compound	symmetry	theory	remark	result
manganese monosulfide	P6_3/mmc	GGA-PBEsol	not the ground state	cell volume 49.66 Å³; number of atoms in the cell 4
RhAsSe	P213	PET-MAD-S 1.6 (machine-learned potential)	-	cell volume (Z = 4) 212.5 Å³
Cd2Sn2AsSb3	C2	PET-OMat-S (machine-learned potential)	-	cell volume 553.1 Å³; number of formula units Z 2
Ti3TcZn2	P4/mmm	r²SCAN	-	cell volume (6 atoms) 91.20 Å³; volume per atom 15.20 Å³
Ba4Te3Se	Pm-3m	PET-MAD-S 1.6+D3(BJ) (machine-learned potential)	-	cell volume 328.9 Å³; number of formula units Z 1
Ag8Pb	I4/mmm	GGA-PBEsol	-	cell volume (18 atoms) 319.3 Å³
Sr2SO	P4/mmm	r²SCAN	-	cell volume 92.30 Å³; number of formula units Z 1; volume per atom 23.07 Å³
ZrTi3Si3Ge	Pm	PET-OMAD-S (machine-learned potential)	-	cell volume 124.3 Å³; number of formula units Z 1; volume per atom 15.53 Å³
MgZnO2	R-3m	PW91	-	cell volume (hexagonal axes) 119.0 Å³; number of formula units Z 3; volume per atom 9.919 Å³
Bi4PO4I	C2/m	GGA-PBEsol	-	cell volume 385.2 Å³; number of formula units Z 2
PtCo2Ir2Al5	Cm	r²SCAN	-	cell volume 257.7 Å³; number of atoms in the cell 20; volume per atom 12.88 Å³
KAlSi	P63/mmc	PET-OMAD-S (machine-learned potential)	-	cell volume 166.7 Å³; number of atoms in the cell 6; volume per atom 27.79 Å³